Calculated properties

C2 Cl4 N3 P1 (Cmcm, orthorhombic), pressure: 6 GPa by rVV10 => min. optical phonon freq. at Γ (imag. as negative) 42.74 cm^-1
ordered Hg₀.₂₅Cd₀.₂₅Zn₀.₅Te (I-4, tetragonal) by r2SCAN+rVV10 => B0 47 GPa
ordered Ga₀.₅Al₀.₂₅In₀.₂₅Se₀.₅S₀.₅ (P3m1, trigonal), 2/2 SL by HSE06+D3 => volumetric mass density 4.210 g/cm³, average nearest-neighbour interatomic distance 2.439 angstrom, a-axis length 3.744 angstrom, c-axis length 32.71 angstrom, mean nearest-neighbour (NN) distance of aluminum for a coordination number of 4 2.390 angstrom, mean nearest-neighbour (NN) distance of indium for a coordination number of 4 2.519 angstrom
CaCu5In2 (Immm) by r2SCAN => width of the hyperbolic frequency range 0.00 eV, average interband dielectric loss factor ε″ over the 800–2500 nm band 46
ZB indium monoarsenide by r2SCAN+D3 => E_form -0.37 eV/atom; vs expt.: formation enthalpy = -58.6 kJ/mol (298 K)
non-crystalline Si₀.₇₃Al₀.₂₇O₀.₅₂₅N₀.₈₉₃ by r2SCAN+rVV10 (remark: a learned potential made the glass) => vibrational specific heat (harmonic, T = 100 K) 0.184 J/g·K, vibrational specific heat (harmonic, T = 150 K) 0.341 J/g·K, vibrational specific heat (harmonic, T = 200 K) 0.485 J/g·K, vibrational specific heat (harmonic, T = 250 K) 0.610 J/g·K, vibrational specific heat (harmonic, T = 300 K) 0.715 J/g·K, vibrational specific heat (harmonic, T = 400 K) 0.869 J/g·K
ordered GaP₀.₆As₀.₄ (I-4m2, tetragonal) by r2SCAN => cell volume per atom 21.2 Å³ per atom
dilithium oxide (Li₂O) (P4₂/mnm, tetragonal), valence-band holes by HSE06+SOC => maximum PF/τ at 300 K 8.3 ×10¹⁰ W/(m K² s), maximum PF/τ at 600 K 22 ×10¹⁰ W/(m K² s), maximum PF/τ at 900 K 37 ×10¹⁰ W/(m K² s)
Ni1 Pd1 Ti1 Zn1 (I-4m2, tetragonal) by r2SCAN => Fermi-level density of states 0.27 per eV per atom
Ba1 F7 La1 Mn1 (P2₁/c, monoclinic) by HSE06 => calculated direct band gap 6.20 eV, volumetric mass density 5.18 g/cm³
Gd1 O9 Ta3 (C2/c, monoclinic), (101) facet by HSE06, as a correction to r2SCAN+rVV10 (remark: a learned potential puts a cut that couldn't be used 0.17 J/m² lower) => surface IP_HSE06 8.61 eV, electron affinity χ of the lowest-energy surface calculated with HSE06 2.75 eV
S1 Sb5 Y6 (C2/m, monoclinic) by r2SCAN+rVV10 => occupied S 3p band center relative to the Fermi level -4.76 eV
Ir2 Ni1 Ti1 (P4/mmm, tetragonal), (111) facet, non-spin-polarized by r2SCAN => E_surf 2.61 J m⁻²
SrPd2P2 (I4/mmm) by r2SCAN => real part of the dielectric constant at a wavelength of 633 nm 2.2, optical dielectric constant (imaginary part, 633 nm) 13
Li2Bi(CO3)(PO4) (P21) by r2SCAN => Vzz(Bi) 23.3 ×10²¹ V/m², EFG asymmetry parameter η at the Bi site 0.24, Bi quadrupolar coupling constant CQ (absolute value) 238 MHz, highest nuclear quadrupole resonance frequency of bismuth 39.4 MHz, Vzz(C) 4.10 ×10²¹ V/m², EFG asymmetry parameter η at the C site 0.26
Bi1 O6 Y3 (R-3, rhombohedral), valence-band holes by r2SCAN+SOC => Seebeck coefficient at 600 K and a carrier concentration of 1e+18 cm⁻³ 732 μV K⁻¹, Seebeck coefficient at 600 K and a carrier concentration of 1e+19 cm⁻³ 534 μV K⁻¹, Seebeck coefficient at 600 K and a carrier concentration of 1e+20 cm⁻³ 335 μV K⁻¹, Seebeck coefficient at 600 K and a carrier concentration of 1e+21 cm⁻³ 128 μV K⁻¹
silver tetraiodocadmate (Ag₂CdI₄) (I-42m, tetragonal) by r2SCAN (remark: signs depend on the cell's orientation) => d14 (SHG) -9.71 pm/V
Tl3 Y5 (P6₃/mcm, hexagonal) by r2SCAN => minimum yttrium–thallium bond distance d_min 3.15 angstrom
C1 Ge3 La5 (P6₃/mcm, hexagonal) by r2SCAN => (ρλ)_max (worst transport axis) 67.7 ×10⁻¹⁶ Ω m²
Hf1 La2 P4 Sc1 (P2/m, monoclinic) by r2SCAN => R at λ = 450 nm 39 %, R at λ = 550 nm 38 %, R at λ = 633 nm 36 %, R at λ = 650 nm 36 %
monoclinic yttrium oxytungstate by r2SCAN => volumetric mass density 6.79 g/cm³, energy relative to competing phases -52 meV atom⁻¹, cohesion energy 7.02 eV/atom; vs expt.: Y2WO6 (P21/m): density = 6630 kg/m³, or 6.63 g/cm³
Hg1 Ti1 (P4/mmm, tetragonal) by r2SCAN => largest atom-resolved magnetic moment 1.00 μ_B, net magnetization 0.00 T, unsigned degree of spin polarisation at EF 0.00 %, energy change from FM to the most stable non-FM ordering -6 meV per magnetic atom
Al1 Cu1 Se4 Sn1 (I-4, tetragonal) by r2SCAN+rVV10 => E_hull 11 meV atom⁻¹, cohesion energy 3.76 eV/atom, volumetric mass density 5.07 g/cm³, formation energy with SOC -0.598 eV/atom
Ca3 Ga2 O6 (I4/mmm, tetragonal), pressure: 3 GPa by MACE-MPA-0 (machine-learned potential) => cell volume per atom 12.5 Å³ per atom
Ba3 Te1 (R-3m, rhombohedral) by r2SCAN+rVV10 => E_form -0.97 eV/atom
As2 Ba1 Cu1 Ti1 (I-4m2, tetragonal), isolated Si solute atom by r2SCAN (remark: it replaces As) => E_sol at the solubility limit 0.76 eV, solute relaxation volume -0.6 Å³ per solute atom
Bi2 Mg4 O9 (P-3c1, trigonal), F-for-O substitution (F(O)), Wyckoff 6f, x = 0.3, y = 0, z = 0.25, chemical potentials from the competing phases the host would decompose into by r2SCAN with HSE06 band edges (remark: further charges may be stable) => defect formation energy at the valence band maximum (q = +1) -1.29 eV
Cd3BeS4 (I-42m), Cd on S's site by r2SCAN with HSE06 band edges => spectral width of the emission at T = 300 K (h⁺ capture, initial q = +1) 0.41 eV
Br6 Cs1 Ti1 Tl1 (P312, trigonal) by r2SCAN+rVV10 => electron density-of-states effective mass 19 m₀, conduction-band effective DOS at 300 K 2.1e+21 cm⁻³, CB1–CB2 separation 0.00 eV, effective mass of holes 4.1 m₀, mdh* 4.9 m₀, valence band effective density of states Nv at 300 K 2.7e+20 cm⁻³
Ag5 Ca1 Mg7 (Imm2, orthorhombic) by r2SCAN => cell volume per atom 20.6 Å³ per atom
Ca1 K1 P1 (P4/nmm, tetragonal) by PBEsol (remark: doubtful) => relative permittivity εr (electronic contribution, averaged over directions) 8.289, direction-averaged n(0) 2.879
Si2 Ta2 Ti1 (P4/mbm, tetragonal) by r2SCAN => rigidity modulus 139 GPa, E 341 GPa, Poisson's ratio 0.22, volumetric mass density 10.1 g/cm³, bulk modulus under hydrostatic loading 206 GPa, A^U 0.11